r2SCAN with HSE06 band edges gives aluminum replacing silicon in β-lutetium pyrosilicate a zero-phonon energy for electron capture at a centre of charge 0 of 5.19 eV, a relaxation energy for electron capture in charge state 0 of 0.89 eV, a mean energy of the phonons coupled to electron capture by a center of charge 0 of 63 meV, a lower bound on the Huang–Rhys factor S for electron capture in charge state 0 of 14.0, a classical electron capture barrier for charge state 0 of 5.18 eV and a PL band maximum ħω_max for radiative capture of a CBM electron in charge state 0 of 4.30 eV. r2SCAN with HSE06 band edges gives a vanadium self-interstitial in brannerite-type zinc metavanadate (remark: further charges may be stable) a zero-phonon line for hole capture in charge state +3 of 1.94 eV, a Franck–Condon shift for hole capture at charge +3 of 0.66 eV, an average phonon energy for hole capture in charge state +3 of 68 meV, a lower bound on the electron–phonon coupling strength (Huang–Rhys S) for hole capture at defect charge +3 of 9.7, a classical nonradiative hole-trapping barrier (defect charge +3 before capture) of 0.62 eV and an emission peak energy for radiative hole capture in charge state +3 of 1.28 eV.